DFT results

[HSE06 + spin-orbit coupling] orthorhombic La2OTe2 (Ibam): intrinsic a-axis thermopower at 300 K = 217 uV/K, intrinsic a-axis thermopower at 600 K = 81 uV/K, intrinsic a-axis thermopower at 900 K = 42 uV/K, intrinsic Seebeck coefficient along the b axis at 300 K = -541 uV/K, intrinsic Seebeck coefficient along the b axis at 600 K = -329 uV/K, intrinsic Seebeck coefficient along the b axis at 900 K = -254 uV/K